Calculated properties

SevenNet-l3i5 (machine-learned potential) gives MgZnO2 (space group Fd-3m) a volume of the conventional unit cell of 634.9 Å³ and a number of formula units Z of 16.
r²SCAN0 predicts that rhombohedral scandium chloride (ScCl$_3$) (space group #148) has a cell volume V (hexagonal axes, Z = 6) of 655.2 Å³.